Li4InTaO6 in C2 | r2SCAN | electrons per atom (filled shells, O 2p) 5.1 | band centre from the valence band top (filled shells, O 2p) -1.78 eV
Mg2MnNb2O8 in C2/c, (001) surface | r2SCAN+U | surface energy 1.14 J/m²
LaAlIrO6 in P-31c, calculated at 300 K | r2SCAN | lattice thermal conductivity 4.8 W/(m K) | isotopically pure lattice thermal conductivity 4.8 W/(m K) | lattice thermal conductivity in 100 nm grains 3.6 W/(m K) | lattice thermal diffusivity 2.0 mm²/s | isochoric heat capacity 2.39 MJ/(m³ K) | heat capacity weighted anharmonic linewidth percent of frequency 1.5
Cu3Sc5S4 in R-3m | r2SCAN | volume 17.2 Å³ per atom
Zr3Pd3Zn2 in P6_3/mcm | r2SCAN | interband ε2 (3 eV) 14 | interband ε2 (5 eV) 9.5
Hf4BTe5 in C2/m | r2SCAN+rVV10 | mean Bader charge (Hf) 1.71 e | mean Bader charge (B) -2.27 e | mean Bader charge (Te) -0.91 e
CaHf2Zn9 in R-3m | r2SCAN | theoretical band gap 0.00 eV
BaPuF5 in P4/mmm | r2SCAN | electron mass (along c) 15 m_e
Cu2AlSe2S in Cc | r2SCAN | field gradient Vzz (Al) -0.55 ×10²¹ V/m² | field gradient's asymmetry (Al) 0.69 | quadrupole coupling size (Al) 1.94 MHz | highest NQR line (Al) 0.539 MHz | field gradient Vzz (S) 3.46 ×10²¹ V/m² | field gradient's asymmetry (S) 0.96
Mg2Pd3F15 in P-1 | r2SCAN | theoretical band gap 1.29 eV
InMnGaF6 in P312, -1.5% (0001) biaxial strain | r2SCAN+rVV10 | net magnetic moment 0.56 μB per atom
MgTiIrIn in P4mm | r2SCAN | interband ε2 (3 eV) 25 | interband ε2 (5 eV) 9.1